1. Ba2HgGe [Fm-3m, no. 225], keeping the Sr2HgGe lattice: GGA-PBEsol lowest optical phonon at the zone centre (negative if imaginary) 71.33 cm⁻¹
2. amorphous Ge25Se63Te12: r²SCAN+rVV10 (remark: a learned potential made the glass; its conductivities tend to be high) Cahill-Pohl minimum thermal conductivity at 300 K 0.24 W/(m K), Cahill-Pohl minimum thermal conductivity at high temperature 0.25 W/(m K), longitudinal speed of sound 2.12 km/s, transverse speed of sound 1.14 km/s
3. Mn4Ni2GeSi [P-4m2]: r²SCAN mean Bader charge (Mn) 0.45 e, mean Bader charge (Ni) -0.41 e, mean Bader charge (Ge) -0.57 e, mean Bader charge (Si) -0.42 e
4. K2GeBr4 [Fdd2, no. 43]: r²SCAN+rVV10 energy above hull 41 meV/atom, cohesive energy 3.05 eV/atom, density 3.32 g/cm³
5. β-MoB [Cmcm, no. 63], +0.8% equibiaxial strain in (001): GGA-PBEsol lowest optical phonon at the zone centre (negative if imaginary) 193.6 cm⁻¹
6. MgSn3O4 [P4mm, no. 99]: AM05 theoretical smallest direct gap 1.764 eV
7. Ba2Ti6O13 [C2/m, no. 12]: r²SCAN+U and HSE06 static permittivity 35
8. kotoite-type Mg3(BO3)2, point defect C_{O}, Wyckoff site 4g, x = 0.25, y = 0.68, z = 0: r²SCAN with HSE06 band edges (remark: further charges may be stable) transition level above valence band (+4/+2) 2.05 eV, transition level below conduction band (+4/+2) 5.22 eV, transition level above valence band (+2/+1) 2.20 eV, transition level below conduction band (+2/+1) 5.07 eV, transition level above valence band (+1/0) 2.21 eV, transition level below conduction band (+1/0) 5.05 eV
9. bcc W(110) with a ScAlN2(110) overlayer: r²SCAN+rVV10 (remark: this method missed its lab check) static permittivity of the film's bulk crystal along the normal 10.3, electronic permittivity of the film's bulk crystal along the normal 5.37
10. Pb2Cd2SnSe5 [P-1, no. 2]: HSE theoretical smallest direct gap 1.415 eV
11. TaCo4Pd [F-43m, no. 216]: r²SCAN magnetisation 0.98 T, spin polarisation at Fermi level -51 %
12. BaCuO2 [Cmcm]: r²SCAN bulk modulus 80 GPa; vs measured: BaCuO2 (Im-3m): bulk modulus = 114 GPa
13. Rb3Tl2PaSe6 [C2/m, no. 12]: r²SCAN+rVV10 electrons per atom (filled shells, Rb 4p) 6.0, band centre from the Fermi level (filled shells, Rb 4p) -11.05 eV, electrons per atom (filled shells, Tl 6s) 1.6, band centre from the Fermi level (filled shells, Tl 6s) -4.78 eV, electrons per atom (filled shells, Tl 6p) 1.2, electrons per atom (filled shells, Pa 6d) 2.8
14. ScNiAuZn [F-43m, no. 216]: r²SCAN unscreened plasma energy of free electrons 6.07 eV, lowest plasmon 13.55 eV, plasmonic quality −ε1/ε2 at 633 nm 0.56, sunlight absorbed by an opaque piece 33 %, daylight through a 10 nm film 38 %, mean interband ε2 from 800 to 2500 nm 37
15. La3Sn7/BAs(001) Schottky contact: r²SCAN interface energy -0.12 J/m²
16. Hf2TiGeO8 [C222, no. 21], keeping the Hf2SnGeO8 lattice: r²SCAN mean electronic relative permittivity 4.441, long-wavelength refractive index (mean over directions) 2.107
17. r-BS [R-3m], N on S's site, in the growth that favours it most: r²SCAN+rVV10 with HSE06 band edges formation energy with Fermi level at valence band top (charge +1) 3.13 eV, formation energy with Fermi level at valence band top (charge 0) 2.41 eV, formation energy with Fermi level at valence band top (charge -1) 3.33 eV
18. K3BP2 [C2/c, no. 15]: the study of doping limits (r²SCAN+rVV10, against HSE06's band edges) n-type doping limit below the conduction-band bottom -0.13 eV, p-type doping limit above the valence-band top -0.01 eV, lower doping limit -0.13 eV
19. Ag2In2TeSe3 [C2, no. 5], point defect F_{Te}, under the most favorable growth conditions for the defect: r²SCAN+rVV10 with HSE06 band edges formation energy with Fermi level at valence band top (charge +1) 0.72 eV, formation energy with Fermi level at valence band top (charge 0) 1.63 eV, formation energy with Fermi level at valence band top (charge -1) 2.62 eV
20. Sc3AgC [Pm-3m, no. 221]: r²SCAN magnetisation 0.20 T, spin polarisation at Fermi level -10 %
21. TiVO4 [Cmmm, no. 65]: Meep, on r²SCAN+U with the gap of HSE06 wire-grid extinction ratio at 248 nm 45.1 dB, wire-grid transmittance at 248 nm 41 %
22. R-3 CaSnO3(10-14) on Cmcm Sr2Ta2O7(010): r²SCAN+rVV10 with HSE06 band edges valence offset (film less substrate) 0.866 eV, conduction offset (film less substrate) 1.31 eV
23. calcite-type InBO3 [R-3c]: r²SCAN+rVV10 density 5.54 g/cm³, energy above competing phases -95 meV/atom, cohesive energy 5.81 eV/atom
24. Nd3Fe5O12 [Ia-3d], (110) surface: r²SCAN+U (remark: 4f levels left out) surface ionization energy 5.1 eV